Within r2SCAN, intermetallic Ir$_{12}$Co$_2$Ni [I4/m] is found to have a unit cell volume (Z = 2) of 411.1 Å³.